r²SCAN run on ytterbium manganese sulfide (Yb2MnS4) [#227], (110) face, outermost layer YbMnS2, subsurface YbS2 finished: vacuum work function = 5.48 eV
r²SCAN run on barium platinum zinc arsenide (Ba3Pt2Zn2As4) [#12], (41-1) face finished: vacuum work function = 3.35 eV
r²SCAN run on Sc3ZrPd2 [P4/mmm], (110) surface, 9.3 Å film finished: vacuum work function = 3.45 eV
r²SCAN run on iron oxide (Fe3O4) [#74], (101) face, outermost layer half a layer of Fe, subsurface Fe and 4 O finished: vacuum work function = 4.23 eV; vs expt.: Fe3O4 (magnetite, Fd-3m): work function 5.2 eV (approximate value)
r²SCAN run on scandium selenide (Sc5Se6) [#12], (001) face, outermost layer half a layer of Sc, subsurface 3 Se finished: vacuum work function = 2.03 eV
r2SCAN+rVV10 run on Ca-La-Ir compound Ca2LaIr [#63], (010) face finished: vacuum work function = 2.92 eV
r²SCAN run on Fe-Pt compound Fe7Pt [#229], (110) face, outermost layer Fe3Pt, subsurface 4 Fe finished: vacuum work function = 4.84 eV
r²SCAN run on yttrium carbide (Y3C5) [#123], (101) face finished: vacuum work function = 2.97 eV
r²SCAN run on Zr4IrSi4 [C2/m], (31-1) surface finished: vacuum work function = 4.21 eV
r²SCAN run on MgPtPd4 [Cmmm], (100) surface, 7.8 Å film finished: vacuum work function = 4.71 eV
r²SCAN run on barium calcium nickel carbide (Ba2Ca2Ni3C5) [#12], (001) face, outermost layer Ba, subsurface C finished: vacuum work function = 1.28 eV
r²SCAN run on Pd-Au-Zn compound PdAuZn2 [#123], (100) face, outermost layer half a layer of Zn, subsurface PdAu finished: vacuum work function = 4.10 eV
r2SCAN+rVV10 run on AsCuGeTe [#160], (10-11) face, outermost layer half a layer of Cu, subsurface As finished: vacuum work function = 5.11 eV
r²SCAN run on Ga2V3O8 [Cmce], (001) surface, ending in V2O4 over Ga finished: vacuum work function = 4.85 eV
HSE run on Nb-In compound Nb5In2 [#12], (100) face, 5.0 Å thick film finished: vacuum work function = 3.68 eV
HSE run on Pt-Ag compound Pt3Ag7 [#25], (110) face, 6.9 Å thick film finished: vacuum work function = 4.72 eV